Calculated properties

With r2SCAN+rVV10, we obtain for the Ia$\bar{3}$ La$_{2}$O$_{3}$(110)/Im$\bar{3}$m Mo(110) interface (remark: this method missed its lab check) an ion-clamped dielectric constant of the film perpendicular to its plane of 4.04.
With r2SCAN+rVV10, we obtain for the P4/nmm LaOCl(001)/Fm$\bar{3}$m VN(100) interface (remark: this method missed its lab check) an ion-clamped dielectric constant of the film perpendicular to its plane of 3.95.
Calculations on Fm-3m CaF2(111) on monolayer WSe2 with r2SCAN+rVV10 (remark: this method missed its lab check) yield an ion-clamped dielectric constant of the film perpendicular to its plane of 2.21.
Calculations on the Pbca HfO$_{2}$(010)/Fm$\bar{3}$m ZrN(100) interface with r2SCAN+rVV10 (remark: this method missed its lab check) yield an ion-clamped dielectric constant of the film perpendicular to its plane of 4.88.
With r2SCAN+rVV10, we obtain for the Pnma YAlO$_{3}$(001)/Fm$\bar{3}$m TiN(100) interface (remark: this method missed its lab check) an ion-clamped dielectric constant of the film perpendicular to its plane of 3.94.
Calculations on the P4/nmm LaOCl(001)/Fm$\bar{3}$m Au(100) interface with r2SCAN+rVV10 (remark: this method missed its lab check) yield an ion-clamped dielectric constant of the film perpendicular to its plane of 3.95.